| compound | symmetry | theory | constant-volume heat capacity at 50 K [J/(mol K)] | constant-volume heat capacity at 100 K [J/(mol K)] | constant-volume heat capacity at 200 K [J/(mol K)] | constant-volume heat capacity at 298 K [J/(mol K)] | constant-volume heat capacity at 600 K [J/(mol K)] | constant-volume heat capacity at 1000 K [J/(mol K)] | lab value |
|---|---|---|---|---|---|---|---|---|---|
| Mo2Nd2O7 | #88 | r2SCAN+U | 36 | 91 | 175 | 217 | 257 | 268 | - |
| As4MgSi2Zn | #82 | r2SCAN | 47.2 | 101.6 | 157.6 | 177.6 | 193.6 | 197.6 | - |
| Ca4P2Te | #227 | r2SCAN+rVV10 | 49.0 | 105.7 | 150.5 | 163.1 | 171.5 | 173.6 | - |
| CuGaCr4S8 | F-43m | r2SCAN | 45 | 144 | 263 | 305 | 337 | 344 | - |
| IrMgO6Sr3 | #167 | r2SCAN | 38 | 107 | 189 | 227 | 261 | 270 | - |
| Mn5O8 | #12 | r2SCAN+U | 20 | 74 | 176 | 235 | 296 | 313 | - |
| C4H6MnN6O3 | P21/c | r2SCAN+rVV10 | 66 | 140 | 226 | 280 | 360 | 412 | - |
| LaO3Pt | #57 | r2SCAN | 25.0 | 52.5 | 85.5 | 102.0 | 118.0 | 122.0 | - |
| LaZnSn | P63/mmc | r2SCAN | 34.2 | 58.8 | 70.2 | 72.6 | 74.4 | 74.7 | - |
| In2O6Te | #150 | r2SCAN | 24.3 | 67.5 | 130.5 | 166.5 | 206.1 | 217.8 | - |
| CaMg14CoO16 | P4/mmm | r2SCAN+U | 19 | 154 | 451 | 602 | 739 | 778 | - |
| LaO | #70 | r2SCAN+rVV10 | 12.4 | 25.4 | 39.4 | 44.4 | 48.4 | 49.4 | - |
| EuGa2O8Si2 | #147 | r2SCAN | 47 | 103 | 177 | 224 | 286 | 309 | - |
| B6CrInO18Sr6 | #148 | r2SCAN+U | 86 | 243 | 432 | 538 | 688 | 752 | - |
| La2O2Se | #164 | r2SCAN | 29.0 | 66.5 | 100.0 | 112.0 | 121.0 | 123.5 | - |
| IrMn2S4 | #91 | r2SCAN | 30.8 | 81.9 | 137.2 | 155.4 | 169.4 | 172.9 | - |
| SrMg2As2 | P-3m1 | r2SCAN+rVV10 | 32.0 | 75.0 | 107.5 | 116.5 | 122.5 | 124.0 | - |
| EuAl2S4 | Cccm | r2SCAN | 39.2 | 82.6 | 130.9 | 151.2 | 168.0 | 172.2 | - |
| AgAlSe4Zn2 | #121 | r2SCAN | 70.4 | 130.4 | 174.4 | 187.2 | 196.0 | 198.4 | - |
| Au2GeNiO4 | #10 | r2SCAN+U | 34.4 | 71.2 | 126.4 | 156.0 | 186.4 | 194.4 | - |
| fluorite-type AuIn2 | - | r2SCAN | 42.3 | 63.3 | 71.7 | 73.5 | 74.4 | 74.7 | - |
| BBiO3 | #14 | r2SCAN | 21.5 | 43.5 | 68.5 | 84.0 | 107.5 | 117.5 | - |
| BiClO3Se | #62 | r2SCAN | 40.8 | 73.8 | 106.2 | 123.0 | 141.0 | 146.4 | - |
| CoO | #166 | r2SCAN+U | 4.4 | 17.0 | 34.4 | 41.6 | 47.6 | 49.0 | CoO (Fm-3m): heat capacity 54.82 J/(mol K) (300 K) |
| ZnBeTe2 | I-42d | r2SCAN+rVV10 | 32.8 | 58.8 | 80.8 | 89.6 | 96.8 | 98.8 | - |
| Ca3GeN3 | #148 | r2SCAN | 16.8 | 60.2 | 116.9 | 142.1 | 165.2 | 170.8 | - |
| AlB3O7Sr | #67 | r2SCAN | 11 | 42 | 112 | 166 | 247 | 278 | - |
| Zr2Ge | P-62m | r2SCAN | 18.0 | 46.8 | 65.7 | 70.5 | 73.8 | 74.4 | - |
| C2FKO4Sn | #14 | r2SCAN+rVV10 | 46.8 | 90.0 | 132.3 | 154.8 | 190.8 | 208.8 | - |
| La2MgO6Zr | #14 | r2SCAN | 34 | 88 | 166 | 202 | 236 | 244 | - |
| TbIr2Ge2 | P4/nmm | r2SCAN | 47.0 | 86.0 | 112.0 | 118.5 | 123.0 | 124.0 | - |
| SrIrO4 | Pbcm | r2SCAN | 21.0 | 52.2 | 94.2 | 116.4 | 139.2 | 145.8 | - |